Calculated properties

1. tetragonal MgHgSn2P4 (I-4): AMSET without the carriers' screening of phonons (r2SCAN's bands fitted to HSE06's, with spin-orbit coupling) AMSET-calculated electron mobility μ_e at 600 K 440 cm² V⁻¹ s⁻¹, n-type PF_max at 600 K calculated with AMSET 7.8 μW/(cm K²), Seebeck coefficient calculated with AMSET at 600 K and an electron concentration of 10¹⁹ cm⁻³ -135 uV/K, peak dimensionless figure of merit for electron carriers at 600 K with an assumed phonon thermal conductivity κ_ph 0.36, second-best-axis μ_n at 600 K computed with AMSET 454 cm² V⁻¹ s⁻¹, 1/τ_POP (electrons, pure crystal, 600 K) 30.0 per ps